Computed values

We ran derived from displacements and Berry phases for the dielectric response (r2SCAN) on double perovskite LiLa2RuO6 and found that its lowest polar phonon frequency is 75 cm⁻¹.